Computed values

As31Ge25Se44 glass | r2SCAN+rVV10 (remark: a learned potential made the glass) | average Born effective charge of As: 0.24 e | average Born effective charge of Ge: 2.18 e | average Born effective charge of Se: -1.44 e
Si0.93Zr0.07O0.348N1.101 glass | r2SCAN+rVV10 (remark: a learned potential made the glass) | average Born effective charge of N: -2.42 e | average Born effective charge of O: -2.03 e | average Born effective charge of Si: 3.30 e | average Born effective charge of Zr: 4.49 e
48.1Ga2O3–51.9ZnO glass (mol%) | r2SCAN+rVV10 (remark: a learned potential made the glass) | average Born effective charge of Ga: 2.89 e | average Born effective charge of O: -1.98 e | average Born effective charge of Zn: 2.11 e
As40In9Se51 glass | r2SCAN+rVV10 (remark: a learned potential made the glass) | average Born effective charge of As: 1.22 e | average Born effective charge of In: 3.08 e | average Born effective charge of Se: -1.51 e
As22Si16Se62 glass | r2SCAN+rVV10 (remark: a learned potential made the glass) | average Born effective charge of As: 1.56 e | average Born effective charge of Se: -1.14 e | average Born effective charge of Si: 2.32 e
amorphous Ge37Sb19Se44 | r2SCAN+rVV10 (remark: a learned potential made the glass) | average Born effective charge of Ge: 1.78 e | average Born effective charge of Sb: 1.27 e | average Born effective charge of Se: -2.05 e
48.6Al2O3–34.9La2O3–16.5ZrO2 glass (mol%) | r2SCAN+rVV10 (remark: a learned potential made the glass) | average Born effective charge of Al: 2.72 e | average Born effective charge of La: 4.01 e | average Born effective charge of O: -2.19 e | average Born effective charge of Zr: 4.62 e